Crystal	Space group	Method	D(E<sub>F</sub>) [per eV per atom]
Sc2Ni15Ir2	R-3m	DFT-r2SCAN	0.98
RhBiSb	P2<sub>1</sub>/c, no. 14	DFT-r2SCAN	0.30